Simulation summary

Calculations on WTaB2 [Pmc21] with r²SCAN yield an electrons per atom (filled shells, Ta 5d) of 4.0, a band centre from the Fermi level (filled shells, Ta 5d) of -4.13 eV, an electrons per atom (filled shells, W 5d) of 4.9, a band centre from the Fermi level (filled shells, W 5d) of -4.04 eV, an electrons per atom (filled shells, B 2p) of 2.5 and a band centre from the Fermi level (filled shells, B 2p) of -5.67 eV.